{"formula": "Al2WO6", "sg": "P4_2/mnm", "xc": "r2SCAN", "m_e* in the ab plane [mₑ]": 1.8, "electron effective mass along c [mₑ]": 0.56}
{"formula": "Cr(SO4)F", "sg": "C2/c", "xc": "r2SCAN+U", "m_e* along [101] [mₑ]": 1.0, "m_e* along [10−1] [mₑ]": 1.7, "electron effective mass along [010] [mₑ]": 5.8}
{"formula": "Fr2HgPdCl6", "sg": "I4/mmm", "xc": "r2SCAN+rVV10", "m_e* in the ab plane [mₑ]": 2.3, "electron effective mass along c [mₑ]": 0.43}
{"formula": "hexagonal CaH2", "xc": "r2SCAN", "m_e* in the ab plane [mₑ]": 0.56, "electron effective mass along c [mₑ]": 0.49}
{"formula": "PaVI6", "sg": "P-31m", "xc": "r2SCAN+U+rVV10", "m_e* in the ab plane [mₑ]": 19, "electron effective mass along c [mₑ]": 6.9}
{"formula": "K3TlF4", "sg": "Amm2", "xc": "r2SCAN", "electron effective mass along [010] [mₑ]": 0.73, "electron effective mass along c [mₑ]": 0.76, "electron effective mass along [100] [mₑ]": 0.76}
{"formula": "NiTiO3", "sg": "P1", "xc": "r2SCAN+U", "electron effective mass m_e* at 2° from a [mₑ]": 4.0, "effective mass of electrons (4° from the normal to the a–c plane) [mₑ]": 42}
{"formula": "RhAsS4", "sg": "C2/m", "xc": "r2SCAN+rVV10", "electron effective mass along [010] [mₑ]": 0.29, "m_e* at 11° from the ab-plane normal [mₑ]": 0.58, "electron effective mass m_e* at 11° from a [mₑ]": 2.5}
{"formula": "LiMnGaF6", "sg": "P-31c", "xc": "r2SCAN+U", "m_e* in the ab plane [mₑ]": 0.58, "electron effective mass along c [mₑ]": 0.59}
{"formula": "Ba3VO6", "sg": "Cmc2_1", "xc": "r2SCAN", "electron effective mass along c [mₑ]": 0.34, "electron effective mass along [100] [mₑ]": 22, "electron effective mass along [010] [mₑ]": 24}
{"formula": "TlAgSnF6", "sg": "P312", "xc": "r2SCAN", "m_e* in the ab plane [mₑ]": 0.66, "electron effective mass along c [mₑ]": 0.77}
{"formula": "BaScF5", "sg": "C2/c", "xc": "r2SCAN", "electron effective mass along [100] [mₑ]": 10, "electron effective mass along c [mₑ]": 19, "electron effective mass along [010] [mₑ]": 21}
{"formula": "KCoUN3", "sg": "P2_1/m", "xc": "r2SCAN", "electron effective mass along [010] [mₑ]": 6.2, "conduction-band effective mass at 3° from [101] [mₑ]": 7.9}
{"formula": "NiPS", "sg": "Pbcn", "xc": "r2SCAN+rVV10", "electron effective mass along c [mₑ]": 0.90, "electron effective mass along [010] [mₑ]": 1.3, "electron effective mass along [100] [mₑ]": 3.5}
{"formula": "Tl5InO4", "sg": "C2/m", "xc": "r2SCAN+rVV10", "conduction-band effective mass at 26° from [101] [mₑ]": 0.23, "electron effective mass along [010] [mₑ]": 0.37, "conduction-band effective mass at 14° from [10−1] [mₑ]": 0.49}
{"formula": "Sr2Nb2O7", "sg": "Cmcm", "xc": "r2SCAN", "electron effective mass along [100] [mₑ]": 0.43, "electron effective mass along c [mₑ]": 1.3, "electron effective mass along [010] [mₑ]": 1.9}
{"formula": "CaAl2F8", "sg": "C2/c", "xc": "r2SCAN", "conduction-band effective mass at 16° from [10−1] [mₑ]": 0.56, "electron effective mass along [010] [mₑ]": 0.60, "conduction-band effective mass at 23° from [101] [mₑ]": 0.61}
{"formula": "La3O3(AsO4)", "sg": "C2/m", "xc": "r2SCAN", "electron effective mass along c [mₑ]": 0.67, "electron effective mass along [010] [mₑ]": 0.68, "conduction-band effective mass along the bc-plane normal [mₑ]": 0.69}
{"formula": "SO2", "sg": "Aea2", "xc": "r2SCAN+rVV10", "electron effective mass along c [mₑ]": 1.4, "electron effective mass along [010] [mₑ]": 2.9, "electron effective mass along [100] [mₑ]": 5.4}
{"formula": "PoF4", "sg": "I4_1/amd", "xc": "r2SCAN", "m_e* in the ab plane [mₑ]": 1.8, "electron effective mass along c [mₑ]": 3.7}
{"formula": "Ba2CaNi3F12", "sg": "R-3m", "xc": "r2SCAN+U", "m_e* in the ab plane [mₑ]": 4.2}
{"formula": "Cs3H2Br", "sg": "P-3m1", "xc": "r2SCAN+rVV10", "m_e* in the ab plane [mₑ]": 0.55, "electron effective mass along c [mₑ]": 0.49}
{"formula": "Cs2As2OF10", "sg": "P21/m", "xc": "r2SCAN", "m_e* at 8° from the ab-plane normal [mₑ]": 0.87, "electron effective mass m_e* at 8° from a [mₑ]": 1.1, "electron effective mass along [010] [mₑ]": 1.1}
{"formula": "Ba4CaZr5O15", "sg": "P4/mmm", "xc": "r2SCAN", "m_e* in the ab plane [mₑ]": 0.53, "electron effective mass along c [mₑ]": 0.74}
{"formula": "Sr3MnSn2O9", "sg": "P-3m1", "xc": "r2SCAN+U", "m_e* in the ab plane [mₑ]": 0.60, "electron effective mass along c [mₑ]": 0.66}
{"formula": "CrTa2S6", "sg": "C2/m", "xc": "r2SCAN+rVV10", "electron effective mass along [010] [mₑ]": 0.56, "conduction-band effective mass at 13° from [101] [mₑ]": 1.5, "conduction-band effective mass at 2° from [10−1] [mₑ]": 16}
{"formula": "CuGaAlO4", "sg": "P4_122", "xc": "r2SCAN", "m_e* in the ab plane [mₑ]": 11}
{"formula": "CmPoBr", "sg": "P4/nmm", "xc": "r2SCAN+rVV10", "m_e* in the ab plane [mₑ]": 0.29, "electron effective mass along c [mₑ]": 0.77}
{"formula": "CaCu2F12", "sg": "P-4m2", "xc": "r2SCAN+rVV10", "m_e* in the ab plane [mₑ]": 1.6, "electron effective mass along c [mₑ]": 0.53}
{"formula": "AgGaAt4", "sg": "I-4", "xc": "r2SCAN+rVV10", "m_e* in the ab plane [mₑ]": 0.25, "electron effective mass along c [mₑ]": 0.29}
{"formula": "Cs2PbFeCl6", "sg": "Immm", "xc": "r2SCAN+U+rVV10", "electron effective mass along [100] [mₑ]": 1.6, "electron effective mass along c [mₑ]": 3.4, "electron effective mass along [010] [mₑ]": 3.9}
{"formula": "CaGa4Se7", "sg": "Pmn2_1", "xc": "r2SCAN+rVV10", "electron effective mass along [100] [mₑ]": 0.18, "electron effective mass along c [mₑ]": 0.37, "electron effective mass along [010] [mₑ]": 0.56}